HSE06 run on Ga1 H3 Rb1 [P-62m] finished: calculated Eg^dir = 4.27 eV
HSE06 run on Ag1 Cl8 K3 Mn2 [P-3m1] finished: calculated Eg^dir = 4.20 eV
HSE06 run on Br8 Ca1 Co2 Tl1 [P-1] finished: calculated Eg^dir = 0.69 eV, calculated SOC-corrected band gap = 0.70 eV
r²SCAN+rVV10 run on I5 Rb3 Tl2 [C2/m] finished: calculated Eg^dir = 3.42 eV, calculated SOC-corrected band gap = 2.96 eV
HSE06 run on In2VF6 [P21/c] finished: calculated Eg^dir = 0.95 eV
HSE06 run on Rb2PdVS4 [Fddd] finished: calculated Eg^dir = 0.84 eV
HSE06 run on Ag1 Cl8 H2 Tc1 [P-1] finished: calculated Eg^dir = 1.05 eV
HSE06 run on sodium hexachloromolybdate(III) (Na3MoCl6) [P-31c] finished: calculated Eg^dir = 4.06 eV
HSE06 run on Ba2 In1 O6 Pu1 [P-1] finished: calculated Eg^dir = 2.82 eV
HSE06 run on strontium lithium nitridoaluminate (LiSrAl3N4) [P-1] finished: calculated Eg^dir = 4.39 eV, calculated SOC-corrected band gap = 4.09 eV; vs observed: band gap = 4.7 eV
r²SCAN+rVV10 run on Cs2 Gd1 I6 Li1 [Fm-3m] finished: calculated Eg^dir = 2.53 eV, calculated SOC-corrected band gap = 2.17 eV
r²SCAN run on GeTe2F12 [Pnnm] finished: calculated Eg^dir = 5.72 eV, calculated SOC-corrected band gap = 5.63 eV
HSE06 run on Ti2V(PO4)3 [R-3c] finished: calculated Eg^dir = 0.41 eV
r²SCAN+U run on Bi1 Ni1 O5 V1 [P-1] finished: calculated Eg^dir = 3.03 eV, calculated SOC-corrected band gap = 2.83 eV
HSE06 run on Al1 As3 Sr3 [Pnma] finished: calculated Eg^dir = 1.20 eV, calculated SOC-corrected band gap = 1.15 eV
HSE06 run on adamite (Zn2(AsO4)(OH)) finished: calculated Eg^dir = 4.34 eV, calculated SOC-corrected band gap = 4.18 eV
r²SCAN+rVV10 run on Br1 Sb1 Sr4 Te2 [I4/mmm] finished: calculated Eg^dir = 1.38 eV, calculated SOC-corrected band gap = 1.24 eV
HSE06 run on Cr1 Na1 P2 S7 [C2] finished: calculated Eg^dir = 3.05 eV
HSE06 run on Br1 Sb1 Te1 [Pnma] finished: calculated Eg^dir = 1.59 eV
r²SCAN run on STPP (Na5P3O10) [C2/c] finished: calculated Eg^dir = 5.60 eV
HSE06 run on ordered Hf0.5Zr0.5O2 [P-4m2] finished: calculated Eg^dir = 6.06 eV, calculated SOC-corrected band gap = 5.97 eV
HSE06 run on Br5 Mg1 Mn1 Tl1 [C2/c] finished: calculated Eg^dir = 4.72 eV, calculated SOC-corrected band gap = 4.43 eV
HSE06 run on zinc selenate (ZnSeO4) [I-4] finished: calculated Eg^dir = 5.79 eV, calculated SOC-corrected band gap = 5.31 eV
HSE06 run on Co1 Gd1 Na1 O6 W1 [P21] finished: calculated Eg^dir = 3.74 eV, calculated SOC-corrected band gap = 3.62 eV
r²SCAN+U run on Co1 Na2 Ni2 O6 [C2/m] finished: calculated Eg^dir = 0.91 eV
HSE06 run on Cd1 Cu2 Ge1 Se3 Te1 [Cm] finished: calculated Eg^dir = 0.79 eV, calculated SOC-corrected band gap = 0.67 eV
HSE06 run on Ga2 In1 P3 [Cc] finished: calculated Eg^dir = 2.19 eV, calculated SOC-corrected band gap = 2.16 eV
r²SCAN run on O6 Ta1 Tl1 Zr1 [P42nm] finished: calculated Eg^dir = 2.26 eV, calculated SOC-corrected band gap = 2.28 eV
HSE06 run on Br1 F6 Np2 [C2/m] finished: calculated Eg^dir = 0.33 eV
HSE06 run on orthorhombic samarium aluminate (remark: 4f levels left out) finished: calculated Eg^dir = 6.37 eV, calculated SOC-corrected band gap = 6.33 eV
HSE06 run on Sb1 Si1 [C2/m] finished: calculated Eg^dir = 1.21 eV, calculated SOC-corrected band gap = 0.95 eV, calculated direct gap Eg,dir with spin-orbit coupling included = 1.19 eV
HSE06 run on TbAlH6 [R-3] (remark: 4f levels left out) finished: calculated Eg^dir = 3.93 eV